- GeLa17ScSi18Zn17 (space group Pmm2), element: Sc: r2SCAN, harmonic, at constant volume harmonic heat capacity C_V at 298 K (r2SCAN) 1258 J/(mol K)
- Ba4Nb2O9 (space group P321): r2SCAN, harmonic, at constant volume harmonic heat capacity C_V at 298 K (r2SCAN) 309 J/(mol K)
- Sc2TcGe2 (space group P4/mbm), element: Tc, at: Z: r2SCAN, harmonic, at constant volume harmonic heat capacity C_V at 298 K (r2SCAN) 115.0 J/(mol K)
- Hf3OZn (space group Cmcm): r2SCAN+rVV10, harmonic, at constant volume harmonic heat capacity C_V at 298 K (r2SCAN) 114.0 J/(mol K)
- CsPt (space group P63/mmc): r2SCAN, harmonic, at constant volume harmonic heat capacity C_V at 298 K (r2SCAN) 49.2 J/(mol K)
- monoclinic C2Sr: r2SCAN+rVV10, harmonic, at constant volume harmonic heat capacity C_V at 298 K (r2SCAN) 61.2 J/(mol K)
- GeO4Ti (space group Cmmm): r2SCAN, harmonic, at constant volume harmonic heat capacity C_V at 298 K (r2SCAN) 106.2 J/(mol K)
- B6Mo5 (space group Cmmm): r2SCAN, harmonic, at constant volume harmonic heat capacity C_V at 298 K (r2SCAN) 197 J/(mol K)
- C2Sc2Ta (space group P-3m1): r2SCAN, harmonic, at constant volume harmonic heat capacity C_V at 298 K (r2SCAN) 95.0 J/(mol K)
- NiPtGe2 (space group P21/m): r2SCAN, harmonic, at constant volume harmonic heat capacity C_V at 298 K (r2SCAN) 94.4 J/(mol K)
- orthorhombic O3SnSr (space group Pnma): r2SCAN, harmonic, at constant volume harmonic heat capacity C_V at 298 K (r2SCAN) 101.0 J/(mol K)
- AlB3C3 (space group R-3c): r2SCAN, harmonic, at constant volume harmonic heat capacity C_V at 298 K (r2SCAN) 82.6 J/(mol K)